formula; space group; case; method; remark; surface energy [J/m²]
orthorhombic RbBiZnTe₃ (041); Cmcm; -; r2SCAN+rVV10; -; 0.4
Cs6Pb5InBr18; P-1; (-111) surface; r2SCAN+rVV10; perhaps lowered by a distortion; 0.3
triclinic Ba₃(PSe₄)(PO₄); P1̄; (010) facet; DFT-r2SCAN; -; 0.3
orthorhombic Ca₃Ga₅ (100); Cmcm; Ca₃Ga₅ termination above Ca₃Ga₅; DFT-r2SCAN; -; 1.0
cubic Sr₃Ru₄Ga₄ (100); I4̄3m; 2 Ga termination above 2 Ru; DFT-r2SCAN; -; 1.4
triclinic BaLa₂Th(BO₃)₄ (011); P1̄; -; DFT-r2SCAN; may be polar; 0.8
Ba5Sb4; Cmce; (010) surface; r2SCAN+rVV10; -; 0.6
TaRuO4; I41md; (110) surface, 9.6 Å film; DFT-HSE06; doubtful: it includes the strain energy of another functional's geometry; 1.4
tetragonal Ga₂SbS₄ (100); I4/m; 7.2 Å thin film; DFT-r2SCAN; -; 0.2
Ho2ReB6; Pbam; (100) surface, ending in B over half a plane of B and Ho; DFT-r2SCAN; -; 2.8
rhombohedral NbW₃ (022̄1); R3̄m; -; DFT-r2SCAN; -; 3.6
hexagonal YNiSn (101̄0); P6̄2m; 12.5 Å thin film; DFT-HSE06; doubtful: it includes the strain energy of another functional's geometry; 1.5
monoclinic Zn₂Ge₃O₈ (111); C2/m; O termination above GeO; DFT-r2SCAN; -; 1.0
orthorhombic Ni₂AgSn (100); Ama2; 6.6 Å thin film; r2SCAN+SOC; doubtful: it includes the strain energy of another functional's geometry; 1.0
hexagonal Cu₂Sn₃ (0001); P6₃/mmc; 6.3 Å thin film; DFT-PBEsol; -; 0.8
Cr2N; P-31m; (11-21) surface, ending in half a plane of N over 3 Cr; DFT-r2SCAN; -; 1.7
monoclinic Cd₄GeSe₆ (001); Cc; -; r2SCAN+rVV10; -; 0.5
triclinic Co₂P₃O₁₀ (101̄); P1̄; O termination above O, P, O and Co; r2SCAN+U; -; 0.5
tetragonal GdRuIn₅ (112); P4/mmm; -; r2SCAN+rVV10; -; 1.2
tetragonal WIr₈ (001); I4/mmm; 3.8 Å thin film; DFT-PBEsol; -; 3.4
tetragonal HgBeSe₂ (101); I4̄2d; half a plane of Se termination above Hg; DFT-r2SCAN; -; 0.5
rhombohedral (SF₆)(SeF₆)₇ (101̄7); R3̄; -; r2SCAN+rVV10; -; 0.1
tetragonal molybdenum monoboride (105); -; -; DFT-r2SCAN; -; 3.1
hexagonal Pt₃Sn (0001); P6₃/mmc; 9.2 Å thin film; HSE12s; doubtful: it includes the strain energy of another functional's geometry; 1.3